Experimental results

According to lab measurements, Ni (low temperature) has a Sommerfeld coefficient of 7.297 mJ/(mol K²). In the laboratory, Ti0.6490Nb0.3435Mn0.0075 (Im-3m, bcc, beta-annealed and quenched) shows a Sommerfeld coefficient of 9.57 mJ/(mol K²). According to lab measurements, K (Im-3m, bcc) has a Sommerfeld coefficient of 2.08 mJ/(mol K²). According to lab measurements, Ag has a Sommerfeld coefficient of 0.67 mJ/(mol K²). According to lab measurements, Hg (solid) has a Sommerfeld coefficient of 1.88 mJ/(mol K²). In the laboratory, Pb shows a Sommerfeld coefficient of 3.01 mJ/(mol K²). In the laboratory, PrNi5 shows a Sommerfeld coefficient of 37.02 mJ/(mol K²). According to lab measurements, UGa3 (Pm-3m, powder, Cu3Au type, compacted powder) has a Sommerfeld coefficient of 52 mJ/(mol K²). In the laboratory, W shows a Sommerfeld coefficient of 1.05 mJ/(mol K²). In the laboratory, LaRhSn (P-62m, ZrNiAl type, fit over 2-15 K) shows a Sommerfeld coefficient of 8.79 mJ/(mol K²). According to lab measurements, ThNi2.5Al2.5 (polycrystal, Haucke compound) has a Sommerfeld coefficient of 13.44 mJ/(mol K²). According to lab measurements, Ta has a Sommerfeld coefficient of 5.7 mJ/(mol K²). According to lab measurements, CeCu2Si2 (sample 1) has a Sommerfeld coefficient of 830 mJ/(mol K²). According to lab measurements, Nb (normal state, critically selected value) has a Sommerfeld coefficient of 7.8 mJ/(mol K²). In the laboratory, ZrZn2 (low-temperature C/T, ferromagnetic state) shows a Sommerfeld coefficient of 47.1 mJ/(mol K²). In the laboratory, Mo2BC (orthorhombic, nominal composition) shows a Sommerfeld coefficient of 8.48 mJ/(mol K²). In the laboratory, CeRu2Si2 (I4/mmm, tetragonal) shows a Sommerfeld coefficient of 380 mJ/(mol K²). According to lab measurements, URuSn (P-62m, ZrNiAl type, low-temperature C/T, lowest T or extrapolated to 0 K) has a Sommerfeld coefficient of 50.1 mJ/(mol K²). According to lab measurements, MoC0.42 (β-Mo2C, hexagonal L3', carbon disordered) has a Sommerfeld coefficient of 2.94 mJ/(mol K²). According to lab measurements, UPt3 (normal state, zero field) has a Sommerfeld coefficient of 432 mJ/(mol K²). According to lab measurements, Mo0.61C0.39 (η, hexagonal, nominal composition) has a Sommerfeld coefficient of 2.31 mJ/(mol K²). In the laboratory, Rh2Ga9 (Pc, Rh2Ga9 type) shows a Sommerfeld coefficient of 7.6 mJ/(mol K²). In the laboratory, LaMg2 shows a Sommerfeld coefficient of 12.69 mJ/(mol K²). In the laboratory, Rb (bcc) shows a Sommerfeld coefficient of 2.4 mJ/(mol K²). In the laboratory, CeRh (Cmcm, CrB type, low-temperature linear term) shows a Sommerfeld coefficient of 17 mJ/(mol K²). In the laboratory, UPt2Ge2 (P4/nmm, CaBe2Ge2 type, low-temperature C/T, below 2 K or extrapolated to 0 K) shows a Sommerfeld coefficient of 14 mJ/(mol K²). In the laboratory, CaMnO3 shows a Sommerfeld coefficient of 1.4 mJ/(mol K²). According to lab measurements, Sn has a Sommerfeld coefficient of 1.75 mJ/(mol K²). In the laboratory, CeAl3 (below 0.2 K) shows a Sommerfeld coefficient of 1620 mJ/(mol K²). According to lab measurements, URu2Al10 (Cmcm, YbFe2Al10 type, approximate) has a Sommerfeld coefficient of 22 mJ/(mol K²). In the laboratory, SmTi2Al20 (Fd-3m, CeCr2Al20 type, in ordered state below 6.5 K) shows a Sommerfeld coefficient of 150 mJ/(mol K²). In the laboratory, Mo4O11 (γ) shows a Sommerfeld coefficient of 2.59 mJ/(mol K²).